Calculated properties

monoclinic CaSc$_2$Zr$_3$N$_6$ (C2/m, monoclinic) was studied in r²SCAN, where its conventional cell volume equals 292.1 Å³, its number of atoms in the cell equals 24 and its volume per atom equals 12.17 Å³. orthorhombic VMoPtNi (Pmmm, orthorhombic) was studied in r²SCAN, where its volume of the conventional unit cell (4 atoms) equals 53.91 Å³. Within r²SCAN, monoclinic ordered LiSn$_{0.5}$Ge$_{0.5}$Se$_2$ (Cm, monoclinic) is found to have a cell volume V of 400.2 Å³ and a number of atoms in the cell of 16. CsFHfO2 (P4/mmm) was studied in r²SCAN+rVV10, where its cell volume V equals 76.30 Å³ and its number of atoms in the cell equals 5. Within r²SCAN, monoclinic SrMg$_3$(P$_2$O$_7$)$_2$ (P2$_1$/c, monoclinic) is found to have a unit-cell volume of 505.6 Å³, a number of formula units Z of 2 and a volume per atom of 11.49 Å³. cubic Na$_4$Cl$_3$Br (Pm$\bar{3}$m, cubic) was studied in MACE-MPA-0+D3(BJ) (machine-learned potential), where its unit-cell volume equals 182.8 Å³ and its number of formula units Z equals 1. Within PW91, tetragonal YSc$_2$N$_3$ (I4/mmm, tetragonal) is found to have a unit-cell volume (Z = 2) of 152.6 Å³. Within GGA-PBEsol, tetragonal AgTlSe$_2$ (I4$_1$/amd, tetragonal) is found to have a cell volume (16 atoms) of 361.9 Å³. Cs2NbSeCl5 (I4mm) was studied in GGA-PBEsol, where its cell volume V (18 atoms) equals 550.0 Å³ and its volume per atom equals 30.56 Å³. Within PET-MAD-S 1.6 (machine-learned potential), cubic CaHF (F$\bar{4}$3m, cubic) is found to have a volume of the conventional unit cell of 159.2 Å³ and a number of formula units Z of 4. Within GGA-PBE, cubic LaPd$_3$O$_4$ (Pm$\bar{3}$n, cubic) is found to have a unit cell volume of 211.4 Å³, a number of atoms in the cell of 16 and a volume per atom of 13.21 Å³. trigonal Hg$_3$BeTe$_2$Cl$_4$ (P3m1, trigonal) was studied in r²SCAN+rVV10, where its cell volume V (10 atoms) equals 300.8 Å³. SrAl2ZrO6 (R32) was studied in SevenNet-0 (machine-learned potential), where its unit cell volume (hexagonal axes, 30 atoms) equals 314.9 Å³. monoclinic Au$_3$Ag$_2$Sn (C2/m, monoclinic) was studied in PET-OMat-S (machine-learned potential), where its cell volume (12 atoms) equals 228.1 Å³. tetragonal TiAgAl$_2$ (P4/mmm, tetragonal) was studied in GGA-PBE, where its cell volume (4 atoms) equals 65.61 Å³. trigonal HgSiNSb (P3m1, trigonal) was studied in MACE-MPA-0 (machine-learned potential), where its unit cell volume (Z = 1) equals 87.67 Å³ and its volume per atom equals 21.92 Å³. Within rVV10, MgV2I6 (C2/m) is found to have a cell volume V of 595.0 Å³, a number of formula units Z of 2 and a volume per atom of 33.06 Å³. rhombohedral Li$_3$Ge (R$\bar{3}$m, rhombohedral) was studied in r²SCAN, where its volume of the unit cell (hexagonal axes, Z = 12) equals 719.0 Å³. monoclinic CuGaBr$_4$ (C2/m, monoclinic) was studied in DFT-LDA, where its unit cell volume (Z = 2) equals 270.9 Å³. Within HSE06+D3, trigonal BeMn$_2$O$_8$ (P$\bar{3}$m1, trigonal) is found to have a unit cell volume of 144.0 Å³ and a number of formula units Z of 1. Within PET-OMat-S (machine-learned potential), TiC (P63mc) is found to have a unit cell volume of 134.4 Å³ and a number of atoms in the cell of 12. hexagonal SnS (P$\bar{6}$m2, hexagonal) was studied in MS-PBEl, where its unit cell volume equals 49.47 Å³, its number of formula units Z equals 1 and its volume per atom equals 24.74 Å³. trigonal ordered Ba$_{0.5}$Sr$_{0.5}$AgSb (P$\bar{3}$m1, trigonal) was studied in r²SCAN, where its cell volume equals 180.9 Å³ and its number of atoms in the cell equals 6. orthorhombic PtSiS$_3$ (Pmma, orthorhombic) was studied in r²SCAN+rVV10, where its cell volume V (10 atoms) equals 206.1 Å³. Within r²SCAN+rVV10, Hg8Cd3TiTe12 (P1) is found to have a cell volume V (Z = 1) of 829.2 Å³. SrCuNiF6 (P-31c) was studied in PBE+U, where its volume of the conventional unit cell equals 260.1 Å³ and its number of formula units Z equals 2. Within GGA-PBEsol, Ta2NbV2 (Amm2) is found to have a volume of the unit cell (Z = 4) of 315.9 Å³ and a volume per atom of 15.80 Å³. Within HISS, tetragonal MgIrGa (I4mm, tetragonal) is found to have a unit-cell volume of 89.05 Å³ and a number of formula units Z of 2. Within SevenNet-0 (machine-learned potential), In4AlSb5 (I-4) is found to have a unit cell volume (20 atoms) of 705.2 Å³. tetragonal HfTiNi$_2$Sn$_2$ (P$\bar{4}$m2, tetragonal) was studied in DFT-LDA, where its conventional cell volume equals 103.2 Å³ and its number of formula units Z equals 1. hexagonal Ti$_3$Ir$_2$Ga$_3$ (P$\bar{6}$2m, hexagonal) was studied in HSE, where its cell volume V (8 atoms) equals 125.3 Å³. Within r²SCAN, monoclinic CsRh$_3$S$_5$ (C2/m, monoclinic) is found to have a unit cell volume (36 atoms) of 716.0 Å³ and a volume per atom of 19.89 Å³.